Simulation summary

formula & symmetry & case & method & remark & result \\
\hline
PtCu2Ga2 & C2/m & - & DFT-r2SCAN & - & states at the Fermi level 0.26 per eV per atom \\
BaSb3O6 & R-3 & - & DFT-r2SCAN & - & transmittance of daylight through a film 10 nm thick 85 %; plasmonic quality −ε1/ε2 at 633 nm 0.00; reflectance at 633 nm 14 %; contrast of the reflectance between polarisations at 633 nm 6 points \\
Ti2N2O & Cmc2_1 & - & DFT-PBEsol & - & shear modulus (Hill average) 27.98 GPa; Young's modulus (Hill average) 76.96 GPa; Poisson's ratio (Hill average) 0.375; longitudinal speed of sound in a polycrystal 7.002 km/s; transverse speed of sound in a polycrystal 3.129 km/s \\
Sr3Nb2O8 & R-3m & electrons & HSE06+SOC & - & Seebeck coefficient at 300 K (doping 1e+18 per cm³) -389 μV/K; Seebeck coefficient at 300 K (doping 1e+19 per cm³) -200 μV/K; Seebeck coefficient at 300 K (doping 1e+20 per cm³) -60 μV/K \\
CuGaSe2 & P3m1 & - & DFT-r2SCAN & - & sunlight absorbed by an opaque piece 74 %; daylight through a 10 nm film 58 %; width of hyperbolic range 0.02 eV; mean interband ε2 from 800 to 2500 nm 1.9 \\
BiNpO4(OH)2 & P-1 & - & r2SCAN shifted to the HSE06 gap & - & refractive index at long wavelengths 2.22; electronic permittivity 4.92; refractive index at 589 nm 2.35; birefringence at long wavelengths 0.375; birefringence at 589 nm 0.460; onset of direct absorption at 1 per μm 3.02 eV \\
Hf4SSe6Te & Cm & sheet, 2L & HSE06+D3 & - & cleavage energy 0.24 J/m² \\
ZnMoO4 & C2/c & holes & r2SCAN+SOC & - & Seebeck coefficient at 300 K (doping 1e+18 per cm³) 649 μV/K; Seebeck coefficient at 300 K (doping 1e+19 per cm³) 451 μV/K; Seebeck coefficient at 300 K (doping 1e+20 per cm³) 259 μV/K; Seebeck coefficient at 300 K (doping 1e+21 per cm³) 111 μV/K \\
GaN/TiO2 interface & - & - & dielectric-dependent PBE0 & a learned potential made the glass & calculated insulator gap 4.66 eV \\
VMo2Te4Se2 & P3m1 & - & r2SCAN+rVV10 & - & nearest neighbours (V–Se) 2.53 Å; nearest neighbours (Mo–Te) 2.71 Å \\
Rb2TlAlSb2 & Ibam & - & DFT-HSE06 & - & calculated least direct gap 0.87 eV; calculated band gap with spin-orbit coupling 0.29 eV; calculated least direct gap with spin-orbit coupling 0.78 eV \\
Sc2In & P6_3/mmc & (0001)-oriented surface, half a layer of Sc termination above ScIn & DFT-r2SCAN & - & work function 3.04 eV \\
Ca2Au5Ge3 & Ibam & - & DFT-r2SCAN & - & electrons per atom (filled shells, Au 5d) 9.7; band centre from the Fermi level (filled shells, Au 5d) -4.99 eV; electrons per atom (filled shells, Ge 4s) 1.7; band centre from the Fermi level (filled shells, Ge 4s) -8.83 eV; electrons per atom (filled shells, Ge 4p) 3.3; band centre from the Fermi level (filled shells, Ge 4p) -3.53 eV \\
Mg3HgB6O13 & Cmm2 & - & DFT-r2SCAN & - & shear modulus 82 GPa; Young's modulus 213 GPa \\
ScCoRhSi2 & I-4m2 & - & DFT-r2SCAN & - & bulk modulus 173 GPa \\
MnGeO3 & Pbca & - & HSE06+D3 & D3 may have made this false & calculated band gap 2.74 eV \\